With r2SCAN+rVV10, we obtain for tetragonal LiPa2RbTe5 (I4/mcm, no. 140) a magnitude of the Pa spin magnetic moment with spin-orbit coupling of 0.85 μB and a total spin moment (SOC included) of 1.86 μB per formula unit. Calculations on monoclinic Cr2Na3NpSe6 (C2/m, no. 12) with r²SCAN yield a magnitude of the Cr spin magnetic moment with spin-orbit coupling of 3.11 μB, a magnitude of the Np spin magnetic moment with spin-orbit coupling of 3.42 μB and a total spin moment (SOC included) of 9.87 μB per formula unit. Calculations on cubic AlMnNiPt (F-43m, no. 216) with r²SCAN yield a magnitude of the Mn spin magnetic moment with spin-orbit coupling of 3.84 μB, a magnitude of the Ni spin magnetic moment with spin-orbit coupling of 0.58 μB, a magnitude of the Pt spin magnetic moment with spin-orbit coupling of 0.26 μB and a total spin moment (SOC included) of 4.68 μB per formula unit. With r²SCAN, we obtain for trigonal Fe4TaTi (P-3m1, no. 164) a magnitude of the Ti spin magnetic moment with spin-orbit coupling of 0.97 μB, a magnitude of the Ta spin magnetic moment with spin-orbit coupling of 0.31 μB, a magnitude of the Fe spin magnetic moment with spin-orbit coupling of 2.50 μB and a total spin moment (SOC included) of 7.75 μB per formula unit. Calculations on trigonal CsF6NpTl (P312, no. 149) with r2SCAN+U yield a magnitude of the Np spin magnetic moment with spin-orbit coupling of 2.46 μB and a total spin moment (SOC included) of 2.87 μB per formula unit. With r²SCAN, we obtain for monoclinic FeNiPt (C2, no. 5) a magnitude of the Fe spin magnetic moment with spin-orbit coupling of 3.22 μB, a magnitude of the Ni spin magnetic moment with spin-orbit coupling of 0.75 μB, a magnitude of the Pt spin magnetic moment with spin-orbit coupling of 0.35 μB and a total spin moment (SOC included) of 4.11 μB per formula unit. Calculations on monoclinic AmO6SbSr2 (P21/c, no. 14) with r²SCAN yield a magnitude of the Am spin magnetic moment with spin-orbit coupling of 5.17 μB and a total spin moment (SOC included) of 5.84 μB per formula unit. Calculations on triclinic MnO7TeV2 (P-1, no. 2) with r2SCAN+U yield a magnitude of the Mn spin magnetic moment with spin-orbit coupling of 4.11 μB, a magnitude of the V spin magnetic moment with spin-orbit coupling of 0.81 μB and a total spin moment (SOC included) of 7.00 μB per formula unit. Calculations on Cs3UCl8 (P63mc) with r2SCAN+U yield a magnitude of the U spin magnetic moment with spin-orbit coupling of 0.99 μB and a total spin moment (SOC included) of 0.91 μB per formula unit. Calculations on orthorhombic Au2MnPd3 (Cmmm, no. 65) with r²SCAN yield a magnitude of the Mn spin magnetic moment with spin-orbit coupling of 4.27 μB, a magnitude of the Pd spin magnetic moment with spin-orbit coupling of 0.16 μB and a total spin moment (SOC included) of 4.92 μB per formula unit. Calculations on monoclinic CrS6Sc2Tl3 (C2/m, no. 12) with r²SCAN yield a magnitude of the Cr spin magnetic moment with spin-orbit coupling of 2.80 μB. Calculations on monoclinic Br8Fe2KPb (C2/m, no. 12) with r2SCAN+U+rVV10 yield a magnitude of the Fe spin magnetic moment with spin-orbit coupling of 3.72 μB. With r²SCAN, we obtain for trigonal LaO6RhSb (P312, no. 149) a magnitude of the Rh spin magnetic moment with spin-orbit coupling of 0.51 μB and a total spin moment (SOC included) of 0.99 μB per formula unit. With r²SCAN, we obtain for orthorhombic CoNi2Ta (Pmmn, no. 59) a magnitude of the Co spin magnetic moment with spin-orbit coupling of 1.39 μB and a magnitude of the Ni spin magnetic moment with spin-orbit coupling of 0.29 μB. Calculations on triclinic CuO4W (P-1, no. 2) with r2SCAN+U yield a magnitude of the Cu spin magnetic moment with spin-orbit coupling of 0.71 μB. With r2SCAN+U+rVV10, we obtain for monoclinic BiCl6CrCs (C2, no. 5) a magnitude of the Cr spin magnetic moment with spin-orbit coupling of 3.45 μB and a total spin moment (SOC included) of 4.00 μB per formula unit. Calculations on rhombohedral Fe9HfLa2 (R-3m, no. 166) with r²SCAN yield a magnitude of the La spin magnetic moment with spin-orbit coupling of 0.37 μB, a magnitude of the Hf spin magnetic moment with spin-orbit coupling of 0.60 μB, a magnitude of the Fe spin magnetic moment with spin-orbit coupling of 2.65 μB and a total spin moment (SOC included) of 20.12 μB per formula unit. Calculations on monoclinic F6SnW (C2/c, no. 15) with r2SCAN+U yield a magnitude of the W spin magnetic moment with spin-orbit coupling of 0.89 μB and a total spin moment (SOC included) of 1.96 μB per formula unit. Calculations on tetragonal AuCu2Rh (P4/mmm, no. 123) with r²SCAN yield a magnitude of the Rh spin magnetic moment with spin-orbit coupling of 0.42 μB. Calculations on tetragonal Ba2CuO6Te (I4/mmm, no. 139) with r²SCAN yield a magnitude of the Cu spin magnetic moment with spin-orbit coupling of 0.66 μB. Calculations on triclinic BiS2V (P-1, no. 2) with r²SCAN yield a magnitude of the V spin magnetic moment with spin-orbit coupling of 1.60 μB. With r²SCAN, we obtain for Ce2AcUS8 (Pmmm) a magnitude of the U spin magnetic moment with spin-orbit coupling of 1.04 μB. Calculations on monoclinic CoF6FrV (C2/m, no. 12) with r2SCAN+U yield a magnitude of the Co spin magnetic moment with spin-orbit coupling of 2.63 μB, a magnitude of the V spin magnetic moment with spin-orbit coupling of 1.52 μB and a total spin moment (SOC included) of 1.00 μB per formula unit. With r2SCAN+rVV10, we obtain for RaCmCl5 (C2/c) a magnitude of the Cm spin magnetic moment with spin-orbit coupling of 6.55 μB and a total spin moment (SOC included) of 6.84 μB per formula unit. With r²SCAN, we obtain for TiTa3S6 (P6322) a magnitude of the Ti spin magnetic moment with spin-orbit coupling of 0.81 μB and a total spin moment (SOC included) of 1.02 μB per formula unit. With r²SCAN, we obtain for cubic Co4PdTa (F-43m, no. 216) a magnitude of the Ta spin magnetic moment with spin-orbit coupling of 0.47 μB, a magnitude of the Co spin magnetic moment with spin-orbit coupling of 1.79 μB and a total spin moment (SOC included) of 6.05 μB per formula unit. With r2SCAN+rVV10, we obtain for monoclinic Br4NaPu (C2/m, no. 12) a magnitude of the Pu spin magnetic moment with spin-orbit coupling of 4.61 μB. With r²SCAN, we obtain for rhombohedral IrMgO6Yb2 (R-3, no. 148) a magnitude of the Yb spin magnetic moment with spin-orbit coupling of 0.67 μB and a total spin moment (SOC included) of 2.51 μB per formula unit. With r²SCAN, we obtain for trigonal AlFe8Ta2Ti (P3m1, no. 156) a magnitude of the Ti spin magnetic moment with spin-orbit coupling of 0.83 μB, a magnitude of the Ta spin magnetic moment with spin-orbit coupling of 0.63 μB, a magnitude of the Fe spin magnetic moment with spin-orbit coupling of 2.37 μB and a total spin moment (SOC included) of 15.09 μB per formula unit. Calculations on monoclinic I6InTc (C2/m, no. 12) with r2SCAN+rVV10 yield a magnitude of the Tc spin magnetic moment with spin-orbit coupling of 1.62 μB. With r²SCAN, we obtain for MnPd5Au2 (I4/mmm) a magnitude of the Mn spin magnetic moment with spin-orbit coupling of 4.31 μB. With r²SCAN, we obtain for hexagonal Mn6Sn6Zr (P6/mmm, no. 191) a magnitude of the Mn spin magnetic moment with spin-orbit coupling of 3.60 μB.